SevenNet-0 (machine-learned potential) run on tetragonal RuIr intermetallic in P4/mmm, no. 123 finished: cell volume (Z = 1) = 28.47 Å³, volume per atom = 14.23 Å³
LAK run on tetragonal Rh2IrAl3 intermetallic in P4/mmm, no. 123 finished: cell volume (Z = 1) = 81.36 Å³
LDA run on monoclinic tungsten hafnium silicide (W3HfSi5) in Cm, no. 8 finished: cell volume = 260.6 Å³, number of formula units Z = 2, volume per atom = 14.48 Å³
Stillinger-Weber (force field) run on CdZnTe2 in Cm finished: cell volume = 496.8 Å³, number of atoms in the cell = 16
PBE run on Ti8N in P-3m1 finished: cell volume (9 atoms) = 142.1 Å³
HISS run on trigonal MgLaAlPb2 intermetallic in P3m1, no. 156 finished: cell volume = 144.9 Å³, number of atoms in the cell = 5, volume per atom = 28.98 Å³
r2SCAN+rVV10 run on monoclinic P11I3 in Cm, no. 8 finished: cell volume = 731.6 Å³, number of formula units Z = 2
r2SCAN+rVV10 run on rhombohedral GeP2Se6 in R3, no. 146 finished: cell volume (hexagonal axes, Z = 3) = 669.6 Å³
r2SCAN+rVV10 run on orthorhombic ZrCuCsTeSe2 in Cmcm, no. 63 finished: cell volume = 697.2 Å³, number of atoms in the cell = 24
r2SCAN run on Al3BN4 in Pmn21 finished: cell volume = 146.6 Å³, number of formula units Z = 2
LDA run on cubic PbTiO3 in Pm-3m finished: cell volume = 58.61 Å³, number of atoms in the cell = 5
r2SCAN+rVV10 run on hexagonal bismuth scandium iridium oxide (BiScIrO6) in P-6c2, no. 188 finished: cell volume (18 atoms) = 236.9 Å³, volume per atom = 13.16 Å³